[the study of a defect in DD-RSH-CAM (on r2SCAN's structures)] LiBe4AlN4 in P2/m, N vacancy: DD-RSH-CAM depth of the anion-vacancy donor level below the CBM = 1.50 eV, DD-RSH-CAM acceptor transition level of the defect relative to the valence band maximum = 5.06 eV, DD-RSH-CAM depth of the defect's deepest level from the nearer band edge = 1.67 eV